Simulation summary

With r2SCAN, we obtain for Co₁₁Pb₄Si in Pm3̄m (remark: doubtful) a unit cell volume (16 atoms) of 222.5 Å³ and a volume per atom of 13.91 Å³. Calculations on NaZnTeH in R3̄m with rev-vdW-DF2 yield a unit cell volume (hexagonal axes, 24 atoms) of 526.1 Å³ and a volume per atom of 21.92 Å³.